r2SCAN+rVV10 predicts that the (100) surface plane of MFM-300(In) (C₁₆H₈In₂O₁₀) (terminated by H (out of In₂H) over half a plane of H₂O₄, 2 O, 2 In (out of In₂H) and 2 C, from the bulk band edges) has a surface ionisation energy of 6.69 eV.